orthorhombic KB₅O₁₀H₄ (Aea2); r2SCAN+rVV10; density: 1.61 g/cm3; decomposition energy ΔE_d (compound minus competing phases): 60 meV atom⁻¹; atomization energy per atom: 5.63 eV per atom
cubic FeMn₂Ge (F-43m); DFT (r2SCAN); density: 7.68 g/cm3; decomposition energy ΔE_d (compound minus competing phases): 88 meV atom⁻¹; atomization energy per atom: 3.80 eV per atom; electronic DOS g(E_F): 0.59 per eV per atom
tetragonal Co₉Cu₂O₁₁ (I-4m2); r2SCAN+U; density: 5.36 g/cm3; decomposition energy ΔE_d (compound minus competing phases): 65 meV atom⁻¹; electronic DOS g(E_F): 0.25 per eV per atom
Li4BeB2N4 (P2); DFT (r2SCAN); density: 1.80 g/cm3; decomposition energy ΔE_d (compound minus competing phases): 75 meV atom⁻¹; atomization energy per atom: 4.76 eV per atom
hexagonal Pt₃Ni₂Ca (P6/mmm); DFT (r2SCAN); density: 12.54 g/cm3; decomposition energy ΔE_d (compound minus competing phases): 63 meV atom⁻¹; atomization energy per atom: 5.24 eV per atom; electronic DOS g(E_F): 0.58 per eV per atom
monoclinic Fe₂O₃ (C2/c); r2SCAN+U; density: 5.04 g/cm3; vs measured: Fe2O3 (maghemite): density = 5 g/cm³ (approximate, natural mineral)
rhombohedral AlScY₂N₄ (R-3m); DFT-PBEsol; density: 5.285 g/cm3; mean nearest-neighbour (NN) spacing: 2.258 angstrom; lattice parameter a: 3.252 angstrom; c-axis length: 31.48 angstrom; mean bond length between the Al site and its 6 nearest neighbours: 2.180 angstrom
tetragonal AlPt₂Ti (P4mm); DFT-PBEsol; density: 12.51 g/cm3; mean nearest-neighbour (NN) spacing: 2.579 angstrom; lattice parameter a: 3.393 angstrom; c-axis length: 5.363 angstrom; mean first-shell distance ⟨R⟩ for the Pt site: 2.829 angstrom
Ca2(PO4)I (Pbcm); DFT (r2SCAN); density: 4.05 g/cm3; decomposition energy ΔE_d (compound minus competing phases): 36 meV atom⁻¹; atomization energy per atom: 5.38 eV per atom
hexagonal TaSnSe₂ (P6₃/mmc); HSEsol; density: 8.40 g/cm3; decomposition energy ΔE_d (compound minus competing phases): 14 meV atom⁻¹
monoclinic CrBe₂Cl₆ (C2/m); r2SCAN+rVV10; density: 2.34 g/cm3; atomization energy per atom: 3.75 eV per atom
rhombohedral Nb₃Al₂Li₃O₁₂ (R-3); DFT (r2SCAN); density: 4.36 g/cm3; decomposition energy ΔE_d (compound minus competing phases): 127 meV atom⁻¹; atomization energy per atom: 6.07 eV per atom
orthorhombic AuRb₂As (Cmcm); DFT (r2SCAN); density: 5.58 g/cm3; decomposition energy ΔE_d (compound minus competing phases): -49 meV atom⁻¹; atomization energy per atom: 2.55 eV per atom
rhombohedral MnNiBi₂O₆ (R3); r2SCAN+U; density: 8.80 g/cm3; decomposition energy ΔE_d (compound minus competing phases): 17 meV atom⁻¹
MnNiGeSb (P3m1); r2SCAN+rVV10; density: 7.45 g/cm3; decomposition energy ΔE_d (compound minus competing phases): 77 meV atom⁻¹; atomization energy per atom: 4.02 eV per atom; electronic DOS g(E_F): 0.37 per eV per atom
CrVSiO5 (C2/c); r2SCAN+U; density: 3.98 g/cm3; decomposition energy ΔE_d (compound minus competing phases): 1 meV atom⁻¹
rhombohedral Mo₃V₃Ge₂ (R32); DFT (r2SCAN); density: 8.64 g/cm3; atomization energy per atom: 5.19 eV per atom; electronic DOS g(E_F): 0.39 per eV per atom
cubic AgF₄ (Im-3m); DFT-PBE; density: 3.29 g/cm3; decomposition energy ΔE_d (compound minus competing phases): 51 meV atom⁻¹; atomization energy per atom: 2.20 eV per atom; electronic DOS g(E_F): 1.00 per eV per atom
orthorhombic K₂O₇Cl (Pmn2₁); DFT (r2SCAN); density: 2.32 g/cm3; decomposition energy ΔE_d (compound minus competing phases): 56 meV atom⁻¹; atomization energy per atom: 2.98 eV per atom
cubic LaZn (Pm-3m); DFT-PBEsol; density: 6.736 g/cm3; mean nearest-neighbour (NN) spacing: 3.198 angstrom; lattice parameter a: 3.693 angstrom; mean bond length between the Zn site and its 8 nearest neighbours: 3.198 angstrom; vs measured: a = 3.759 Å (CsCl type, 298 K)
orthorhombic BeHf₃N (Cmcm); DFT (r2SCAN); density: 12.06 g/cm3; decomposition energy ΔE_d (compound minus competing phases): -17 meV atom⁻¹; atomization energy per atom: 6.45 eV per atom; electronic DOS g(E_F): 0.66 per eV per atom
tetragonal Sc₄TbS₅ (I4/m); DFT-PBEsol; density: 4.65 g/cm3; electronic DOS g(E_F): 0.47 per eV per atom
rhombohedral PdCoLiF₆ (R3); r2SCAN+U; density: 4.37 g/cm3; decomposition energy ΔE_d (compound minus competing phases): 53 meV atom⁻¹
monoclinic OsUNaO₆ (Cm); DFT (r2SCAN); density: 7.41 g/cm3; decomposition energy ΔE_d (compound minus competing phases): 58 meV atom⁻¹; atomization energy per atom: 5.74 eV per atom
tetragonal PtIrRh (I4mm); DFT (r2SCAN); density: 18.81 g/cm3; decomposition energy ΔE_d (compound minus competing phases): -2 meV atom⁻¹; atomization energy per atom: 6.11 eV per atom; electronic DOS g(E_F): 1.19 per eV per atom
trigonal CrMnTe₂ (P-3m1); r2SCAN+rVV10; density: 6.38 g/cm3; decomposition energy ΔE_d (compound minus competing phases): 68 meV atom⁻¹; atomization energy per atom: 3.46 eV per atom; electronic DOS g(E_F): 0.47 per eV per atom
WPoOCl6 (C2); r2SCAN+rVV10; density: 4.41 g/cm3; decomposition energy ΔE_d (compound minus competing phases): 47 meV atom⁻¹; atomization energy per atom: 3.57 eV per atom
monoclinic Tc₂Ni₂Li₂O₇ (C2/m); r2SCAN+U; density: 5.68 g/cm3; decomposition energy ΔE_d (compound minus competing phases): 63 meV atom⁻¹
tetragonal ZrCl₄ (I4₁/amd); r2SCAN+D4; density: 3.41 g/cm3; vs measured: ZrCl4 (P2/c): density = 2.8 g/cm³ (298 K)
orthorhombic ScO₂H₂Br (Pna2₁); r2SCAN+rVV10; density: 3.27 g/cm3; decomposition energy ΔE_d (compound minus competing phases): 18 meV atom⁻¹; atomization energy per atom: 4.75 eV per atom
CdMnS2 (Pna21); DFT (r2SCAN); density: 4.12 g/cm3; decomposition energy ΔE_d (compound minus competing phases): 3 meV atom⁻¹; atomization energy per atom: 3.51 eV per atom
rhombohedral HgMg₂LiF₆ (R-3); DFT (r2SCAN); density: 4.45 g/cm3; decomposition energy ΔE_d (compound minus competing phases): 52 meV atom⁻¹; atomization energy per atom: 4.23 eV per atom